{"formula": "AgCuHgSiS4", "sg": "I-4", "case": "silver vacancy", "xc": "DFT-HSE06", "(0/-) acceptor level above the valence band [eV]": 0.06, "(0/-) acceptor level below the conduction band [eV]": 1.40}